DFT results

Calculations on Bi₂NiZr₆ (P6̄2m) with DFT (r2SCAN) yield a near-Fermi-level density of states (DOS, window half-width ≈ 0.2 eV) of 0.702 states/eV per atom.
Calculations on W2VSi2Ge (Cmmm) (on the lattice of Ti2VSi2Ge) with optPBE-vdW yield a near-Fermi-level density of states (DOS, window half-width ≈ 0.2 eV) of 0.722 states/eV per atom.
With DFT (r2SCAN), we obtain for Nb3TiC2N2 (Pmm2) (on the lattice of Nb3VC2N2) a near-Fermi-level density of states (DOS, window half-width ≈ 0.2 eV) of 0.345 states/eV per atom.
Calculations on NbTaHfC₃ (P3m1) (under biaxial strain of +2.4% in the (112̄0) plane, other dimensions fixed) with rev-vdW-DF2 yield a near-Fermi-level density of states (DOS, window half-width ≈ 0.2 eV) of 0.303 states/eV per atom.
Calculations on Al₄Cu₄NiCo (Cm) (pressure: 3 GPa) with vdW-DF3-opt1 yield a near-Fermi-level density of states (DOS, window half-width ≈ 0.2 eV) of 0.520 states/eV per atom.
With DFT-PBEsol, we obtain for CsCl-type CoSi ((001) in-plane biaxial strain of -4.5%) a near-Fermi-level density of states (DOS, window half-width ≈ 0.2 eV) of 0.573 states/eV per atom, a ⟨vF⟩ of 3.673 10⁵ m/s, a spin polarization P close to the Fermi level of 20.01 %, a maximum atom-resolved spin moment of 0.366 Bohr magnetons, an E_strain of -2.698 meV/atom and a mean in-plane stress σ∥ (positive = tensile) of -1.708 GPa.
With DFT (r2SCAN), we obtain for AuHf₄AsO₂ (P6̄m2) a near-Fermi-level density of states (DOS, window half-width ≈ 0.2 eV) of 0.469 states/eV per atom.
Calculations on Y2RhSi (Amm2) with DFT (r2SCAN) yield a near-Fermi-level density of states (DOS, window half-width ≈ 0.2 eV) of 0.677 states/eV per atom and a ⟨vF⟩ of 3.157 10⁵ m/s.
Calculations on TaS₂ (R3̄m) (applied [112̄0]–[0001] shear of +0.75%) with MN12-L yield a near-Fermi-level density of states (DOS, window half-width ≈ 0.2 eV) of 0.495 states/eV per atom and a ⟨vF⟩ of 5.357 10⁵ m/s.
With HSE12, we obtain for Ga₄N₃As (P3m1) a near-Fermi-level density of states (DOS, window half-width ≈ 0.2 eV) of 0.043 states/eV per atom.
Calculations on Ni2CuSn (Fm-3m) with DFT (LDA) yield a near-Fermi-level density of states (DOS, window half-width ≈ 0.2 eV) of 0.508 states/eV per atom and a ⟨vF⟩ of 6.536 10⁵ m/s.
Calculations on AlGa₃Ta₄ (Pmm2) (+1% uniaxial strain parallel to [001]) with hybrid DFT (HSE06) yield a near-Fermi-level density of states (DOS, window half-width ≈ 0.2 eV) of 0.199 states/eV per atom, an E_strain of 1.184 meV/atom and a uniaxial stress (tension positive) of 2.367 GPa.
Calculations on InAuZr (P6₃mc) with DFT (LDA) yield a near-Fermi-level density of states (DOS, window half-width ≈ 0.2 eV) of 0.303 states/eV per atom.
Calculations on Sn₃Y (Cmcm) (pressure: 2 GPa) with hybrid DFT (HSE06) yield a near-Fermi-level density of states (DOS, window half-width ≈ 0.2 eV) of 0.313 states/eV per atom, a G_VRH of 41.14 GPa, a Hill-averaged Young's modulus of 103.5 GPa, a Hill-averaged Poisson ratio of 0.258, a speed of sound (longitudinal, polycrystalline) of 4.187 km/s and an isotropic aggregate VS of 2.393 km/s.
Calculations on Au₂Pd₃Sr (P6/mmm) with WC yield a near-Fermi-level density of states (DOS, window half-width ≈ 0.2 eV) of 0.543 states/eV per atom.
Calculations on the (001) RhTaP surface (Pnma) (14.3 Å thick) with r2SCAN+D3(BJ)-ATM yield a near-Fermi-level density of states (DOS, window half-width ≈ 0.2 eV) of 0.663 states/eV per atom.
With DFT (r2SCAN), we obtain for LaNiCuAl2 (P4/nmm) a near-Fermi-level density of states (DOS, window half-width ≈ 0.2 eV) of 0.787 states/eV per atom.
Calculations on VHf₂C (P6₃/mmc) with SCAN+rVV10 yield a near-Fermi-level density of states (DOS, window half-width ≈ 0.2 eV) of 0.827 states/eV per atom, a spin polarization P close to the Fermi level of 11.54 % and a maximum atom-resolved spin moment of 1.772 Bohr magnetons.
With hybrid DFT (HSE06), we obtain for Ga₄Ti₂Zr (I4/mmm) a near-Fermi-level density of states (DOS, window half-width ≈ 0.2 eV) of 0.462 states/eV per atom.
With hybrid DFT (HSE06), we obtain for CaSi₂ (P6/mmm) (same cell size and shape as BaSi₂) a near-Fermi-level density of states (DOS, window half-width ≈ 0.2 eV) of 0.493 states/eV per atom.
Calculations on Ru₂WTi₃ (P4/mmm) with DFT (r2SCAN) yield a near-Fermi-level density of states (DOS, window half-width ≈ 0.2 eV) of 0.565 states/eV per atom, an orientationally averaged unscreened plasma frequency of 5.599 eV, a free-carrier plasma energy in the ab plane of 6.001 eV, a ħω_p,c of 4.692 eV, a (ρλ)_avg over directions of 9.609 10⁻¹⁶ Ω m² and an in-plane ρλ product of 8.242 10⁻¹⁶ Ω m².
With DFT (r2SCAN), we obtain for RuCr₃ (Cmcm) (remark: doubtful) a near-Fermi-level density of states (DOS, window half-width ≈ 0.2 eV) of 0.672 states/eV per atom, a spin polarization P close to the Fermi level of 65.43 % and a maximum atom-resolved spin moment of 2.124 Bohr magnetons.
With LAK, we obtain for SnCuRu (P4/nmm) a near-Fermi-level density of states (DOS, window half-width ≈ 0.2 eV) of 0.591 states/eV per atom.
Calculations on Al₃CoMn₂ (P4/mmm) with r2SCAN-L yield a near-Fermi-level density of states (DOS, window half-width ≈ 0.2 eV) of 0.413 states/eV per atom, a spin polarization P close to the Fermi level of -25.07 % and a maximum atom-resolved spin moment of 2.450 Bohr magnetons.